DFT results

- Cu₂HgSiTeS₃ (space group Cm): DFT-LDA (remark: doubtful: it includes the strain energy of another functional's geometry) ΔE_mix vs. I4̄2m Cu₂HgSiTe₄ and I4̄2m Cu₂HgSiS₄ 30.41 meV atom⁻¹